First-principles data

Crystal & Symmetry & System & Theory & Exfoliation energy (HSE06, no vdW correction) [meV/Å²] \\
\hline
CrSiSe3 & R-3 & scheme: MBD-FI, parts: layers & HSE06 without dispersion (on r²SCAN+rVV10's structures) & -2.1 \\